Within MACE-MPA-0 (machine-learned potential), tetragonal Cu4Ti (space group #87) is found to have a unit cell volume of 128.3 Å³ and a number of formula units Z of 2.
Within DFT-PBEsol, InGa4BP6 (space group P3m1) is found to have a unit cell volume of 233.9 Å³ and a number of atoms in the cell of 12.
triclinic Pd13Se2 (space group #2) was studied in DFT-r2SCAN, where its volume of the unit cell (15 atoms) equals 231.8 Å³ and its volume per atom equals 15.45 Å³.
Within DFT-r2SCAN, monoclinic F3HIn4O9Si2 (space group #7) is found to have a conventional cell volume of 450.3 Å³ and a number of formula units Z of 2.
rhombohedral PbSnTe2 (space group #166) was studied in DFT-PBEsol, where its volume of the conventional unit cell (hexagonal axes) equals 387.1 Å³ and its number of atoms in the cell equals 12.
Within DFT-r2SCAN, orthorhombic La4PZn5 (space group #59) is found to have a cell volume V (Z = 4) of 1009 Å³ and a volume per atom of 25.23 Å³.
orthorhombic CuFe2S3 was studied in DFT-r2SCAN, where its unit cell volume (Z = 4) equals 441.1 Å³.
HfTi3S4O4 (space group Cmmm) was studied in DFT (LDA), where its cell volume V equals 340.3 Å³ and its number of formula units Z equals 2.
Within r2SCAN+rVV10, trigonal NaNi8Si2Sr5Zn2 (space group #164) is found to have a unit-cell volume (18 atoms) of 392.2 Å³.
tetragonal Ag3Pd2 (space group #123) was studied in PET-OMat-S (machine-learned potential), where its volume of the unit cell (10 atoms) equals 168.2 Å³ and its volume per atom equals 16.82 Å³.
monoclinic O5SbTa (space group #6) was studied in MACE-MPA-0 (machine-learned potential) (remark: doubtful), where its volume of the unit cell (Z = 1) equals 99.66 Å³.
Within r2SCAN+D4, monoclinic C14H8S6 (space group #14) is found to have a cell volume V (112 atoms) of 1448 Å³ and a volume per atom of 12.93 Å³.
monoclinic Na2NbO6Ta (space group #5) was studied in MACE-MPA-0 (machine-learned potential), where its unit-cell volume equals 282.0 Å³ and its number of formula units Z equals 2.
orthorhombic LaMo2N9W4 (space group #38) was studied in DFT-r2SCAN, where its cell volume V (Z = 2) equals 387.5 Å³ and its volume per atom equals 12.11 Å³.
Within PET-OMAD-S (machine-learned potential), orthorhombic Pb8STe7 (space group #47) is found to have a volume of the unit cell of 520.5 Å³, a number of atoms in the cell of 16 and a volume per atom of 32.53 Å³.
Within HSE12, orthorhombic MgMnPt2 (space group #47) is found to have a volume of the unit cell of 61.64 Å³ and a number of formula units Z of 1.